First-principles data

## Pd7Sb (space group Fm-3m)
LDA results
cell volume: 472.3 Å³
number of formula units Z: 4

## Au5Ga (space group R32)
MACE-MPA-0 (machine-learned potential) results
volume of the unit cell (hexagonal axes): 322.3 Å³
number of formula units Z: 3

## Pb3Bi(PO4)3 (space group Cc)
rVV10 results
volume of the conventional unit cell: 1153 Å³
number of atoms in the cell: 76

## ferroelectric LiNbO3
HSE06 results
conventional cell volume (hexagonal axes): 315.9 Å³
number of atoms in the cell: 30

## BaGe2Te3 (space group R-3c)
r²SCAN+rVV10 results
cell volume (hexagonal axes, 36 atoms): 1242 Å³

## CrAu7 (space group Fm-3m)
r²SCAN results
conventional cell volume (Z = 4): 554.2 Å³

## TaAsP (space group C2/m)
r²SCAN results
unit cell volume (12 atoms): 205.1 Å³

## Na2LiRh3O6 (space group C2/m)
PET-OMAD-S (machine-learned potential) results
unit-cell volume (Z = 2): 248.1 Å³
volume per atom: 10.34 Å³

## Cu2Si (space group R-3m)
MACE-MPA-0 (machine-learned potential) results
unit cell volume (hexagonal axes): 239.5 Å³
number of atoms in the cell: 18

## Y2AsS (space group R-3m)
r²SCAN+rVV10 results
volume of the conventional unit cell (hexagonal axes, 12 atoms): 272.4 Å³

## CuPdF5 (space group Immm)
r²SCAN results
conventional cell volume: 182.7 Å³
number of atoms in the cell: 14

## CaNbB4 (space group P6/mmm)
SevenNet-0 (machine-learned potential) results
unit cell volume: 62.43 Å³
number of atoms in the cell: 6

## Zn2ScPd2 (space group C2/m)
r²SCAN results
cell volume: 158.4 Å³
number of formula units Z: 2
volume per atom: 15.84 Å³

## MgGa2SiN4 (space group Cmc21)
PBE results
volume of the unit cell: 361.0 Å³
number of formula units Z: 4

## Co2PdSn4 (space group R-3m)
r²SCAN+SOC results
unit cell volume (hexagonal axes, 21 atoms): 394.4 Å³
volume per atom: 18.78 Å³

## ScMgCo (space group I4mm)
r²SCAN results
volume of the conventional unit cell: 108.0 Å³
number of formula units Z: 2
volume per atom: 18.00 Å³

## LiBa7W8O32 (space group I-4)
B3LYP results
volume of the unit cell: 1652 Å³
number of atoms in the cell: 96

## FeSn4 (space group P4/mmm)
r²SCAN results
cell volume V: 120.9 Å³
number of atoms in the cell: 5

## Ge8SiC (space group Imm2)
vdW-DF-C09 results
unit cell volume (20 atoms): 415.8 Å³

## KCl3 (space group R-3m)
vdW-DF-cx results
cell volume (hexagonal axes): 456.0 Å³
number of formula units Z: 3

## Co2PdNi5 (space group R3m)
r²SCAN results
volume of the unit cell (hexagonal axes): 269.9 Å³
number of atoms in the cell: 24
volume per atom: 11.25 Å³

## IrCuAl (space group C2/m)
r²SCAN results
cell volume V: 158.4 Å³
number of atoms in the cell: 12

## Sc3InGa4O12 (space group C2/m)
r²SCAN results
unit cell volume (Z = 2): 445.0 Å³

## Sc4Co3Cu (space group P4/mmm)
r²SCAN results
unit cell volume: 127.4 Å³
number of atoms in the cell: 8

## Be2Si2P3Sb (space group C2)
PET-OMAD-S (machine-learned potential) results
unit cell volume (16 atoms): 289.5 Å³

## Heusler LiAg2In (space group Fm-3m)
PET-MAD-S 1.6 (machine-learned potential) results
cell volume (16 atoms): 285.6 Å³

## TaPd2Ge3 (space group Pnma)
r²SCAN results
cell volume V: 403.4 Å³
number of atoms in the cell: 24

## Sn2SiC (space group Cm)
r²SCAN results
unit cell volume: 332.1 Å³
number of atoms in the cell: 16

## TiTaW2 (space group Cmm2)
r²SCAN results
unit-cell volume (Z = 2): 132.4 Å³

## Ca2SeH2 (space group P-3m1)
optB88-vdW results
volume of the conventional unit cell (5 atoms): 93.19 Å³

## C32H30N10O4S2 (space group P-1)
r²SCAN+rVV10 results
cell volume V: 746.5 Å³
number of formula units Z: 1

## BaPtGe2 (space group Cmcm)
r²SCAN results
volume of the conventional unit cell (Z = 4): 374.1 Å³